* HfW2NbSi4 in Pmm2: PBEsol+DMFT linear specific heat coefficient γ 9.904 mJ/(mol K²)